[HSE06 hybrid DFT] Ca4AuGa (space group P4/mmm): volume of the unit cell = 183.6 Å³, number of formula units Z = 1, volume per atom = 30.59 Å³
[DFT (PBE)] trigonal Se (space group P3121): volume of the conventional unit cell = 88.63 Å³, number of atoms in the cell = 3
[MACE-MPA-0 (machine-learned potential)] HgSnBi2 (space group Fm-3m): volume of the conventional unit cell = 463.8 Å³, number of formula units Z = 4, volume per atom = 28.99 Å³
[PBE+U] LiCoAsO4 (space group Pnma, #62): cell volume (Z = 4) = 316.4 Å³, volume per atom = 11.30 Å³
[MACE-MPA-0 (machine-learned potential)] Mg2GeSnN4 (space group I-4, #82): conventional cell volume = 213.2 Å³, number of formula units Z = 2
[CHGNet 0.3.0 (machine-learned potential)] Mg2MoO5 (space group C2, #5): unit cell volume (Z = 2) = 199.4 Å³
[PET-MAD-S 1.6 (machine-learned potential)] Ge (space group I4/mmm) (remark: doubtful: it relaxed to a cell whose proportions differ from the given one's by over 8%): volume of the conventional unit cell = 37.91 Å³, number of atoms in the cell = 2
[PET-OMAD-S (machine-learned potential)] TaMoN2 (space group Pmma, #51): cell volume = 81.06 Å³, number of atoms in the cell = 8
[GFN1-xTB (tight binding)] SnSi7 (space group R3, #146): volume of the unit cell (hexagonal axes) = 493.1 Å³, number of formula units Z = 3
[r2SCAN meta-GGA] In2AlP2Sb (space group P3m1, #156): volume of the unit cell = 160.8 Å³, number of formula units Z = 1
[MS2] hcp Au (space group P63/mmc, #194): volume of the unit cell = 33.86 Å³, number of atoms in the cell = 2
[r2SCAN meta-GGA] CrRh2Ir (space group Ama2, #40): unit cell volume = 217.1 Å³, number of formula units Z = 4